DFT results

Task: estimate the r2SCAN+rVV10 result for Rb3Ag3P2 in R-3m.
Answer: volume of the unit cell (hexagonal axes, 24 atoms) 669.1 Å³ and volume per atom 27.88 Å³

Q: What does PBEsol give for Y5Ag in P4/mmm, No. 123?
A: The volume of the conventional unit cell is 170.4 Å³ and the number of formula units Z is 1.

Q: What does PBEsol give for Zr2TiMo4CrN3 in P4/mmm?
A: The cell volume V (Z = 1) is 140.0 Å³.

Task: estimate the HSE12+SOC result for Ta5Cr in P4/mmm, No. 123.
Answer: unit cell volume 102.4 Å³ and number of atoms in the cell 6

Task: estimate the HSE06 result for HfCdGa2 in C2/m, No. 12.
Answer: conventional cell volume (8 atoms) 145.2 Å³

Task: estimate the SevenNet-0 (machine-learned potential) result for Ba3SnTe4 in Pmm2, No. 25.
Answer: volume of the unit cell (Z = 1) 337.1 Å³ and volume per atom 42.13 Å³

Q: What does PBE give for Y2Sc2GaN5 in I4/mmm, No. 139?
A: The conventional cell volume is 254.3 Å³, the number of formula units Z is 2 and the volume per atom is 12.72 Å³.

Q: What does r2SCAN give for PbBe2(PO4)2 in P2_1/c, No. 14?
A: The cell volume is 615.7 Å³ and the number of atoms in the cell is 52.

Task: estimate the r2SCAN result for Ti2Ta2AgCu5 in P4mm.
Answer: cell volume 145.6 Å³, number of atoms in the cell 10 and volume per atom 14.56 Å³

Task: estimate the r2SCAN+rVV10 result for BaHgSi in P63/mmc.
Answer: cell volume V (Z = 2) 173.0 Å³ and volume per atom 28.84 Å³

Q: What does PBE give for LaNaOS in P4/nmm, No. 129?
A: The cell volume V (8 atoms) is 162.4 Å³.

Q: What does PBE give for In2Bi in P6/mmm, No. 191?
A: The volume of the conventional unit cell is 88.65 Å³ and the number of atoms in the cell is 3.

Q: What does r2SCAN+rVV10 give for cubic lithium iodide?
A: The unit cell volume (8 atoms) is 212.2 Å³.

Task: estimate the r2SCAN+U result for Ca2Fe2O5 (dicalcium ferrite) in P-3m1, No. 164.
Answer: volume of the conventional unit cell (9 atoms) 114.8 Å³ and volume per atom 12.75 Å³

Q: What does r2SCAN give for Cd2Sn2SeS2Te in P4mm, No. 99?
A: The unit cell volume is 204.8 Å³ and the number of formula units Z is 1.

Task: estimate the PBEsol result for Pb4N2BrI in R-3m.
Answer: unit-cell volume (hexagonal axes) 574.7 Å³ and number of atoms in the cell 24